| Crystal | Space group | Functional | Result |
|---|---|---|---|
| ScTa2Al4 | I4/mmm | r²SCAN | average partial charge on scandium by Bader partitioning 1.51 e; average partial charge on tantalum by Bader partitioning -0.32 e; average partial charge on aluminum by Bader partitioning -0.22 e |
| Ca5Au2Sb | I4/mcm | r²SCAN | average partial charge on calcium by Bader partitioning 1.30 e; average partial charge on gold by Bader partitioning -2.07 e; average partial charge on antimony by Bader partitioning -2.36 e |
| Ba3As4 | Fdd2 | r2SCAN+rVV10 | average partial charge on barium by Bader partitioning 1.32 e; average partial charge on arsenic by Bader partitioning -0.99 e |
| Na2NiSi4O10 | P-1 | r2SCAN+U | average partial charge on sodium by Bader partitioning 0.90 e; average partial charge on nickel by Bader partitioning 1.38 e; average partial charge on silicon by Bader partitioning 3.33 e; average partial charge on oxygen by Bader partitioning -1.65 e |
| NpAs2 | P4/nmm | r²SCAN | average partial charge on neptunium by Bader partitioning 1.61 e; average partial charge on arsenic by Bader partitioning -0.80 e |
| Fr2CuH3 | C2/c | r²SCAN | average partial charge on francium by Bader partitioning 0.76 e; average partial charge on copper by Bader partitioning 0.13 e; average partial charge on hydrogen by Bader partitioning -0.55 e |
| FeTe6O13 | P-1 | r2SCAN+U | average partial charge on iron by Bader partitioning 1.55 e; average partial charge on tellurium by Bader partitioning 2.42 e; average partial charge on oxygen by Bader partitioning -1.24 e |
| RhPt6Zn | P4/mmm | r²SCAN | average partial charge on rhodium by Bader partitioning 0.34 e; average partial charge on platinum by Bader partitioning -0.19 e; average partial charge on zinc by Bader partitioning 0.80 e |
| KCmSe2 | R-3m | r2SCAN+rVV10 | average partial charge on potassium by Bader partitioning 0.80 e; average Bader charge of Cm 1.78 e; average partial charge on selenium by Bader partitioning -1.29 e |
| Mg5Ga2Sn | I4/mcm | r²SCAN | average partial charge on magnesium by Bader partitioning 1.47 e; average partial charge on gallium by Bader partitioning -2.29 e; average partial charge on tin by Bader partitioning -2.80 e |
| V3Rh | Cmcm | r²SCAN | average partial charge on vanadium by Bader partitioning 0.53 e; average partial charge on rhodium by Bader partitioning -1.60 e |
| Tl2MnSnCl6 | R-3 | r2SCAN+U+rVV10 | average partial charge on thallium by Bader partitioning 0.78 e; average partial charge on manganese by Bader partitioning 1.46 e; average partial charge on tin by Bader partitioning 1.36 e; average partial charge on chlorine by Bader partitioning -0.73 e |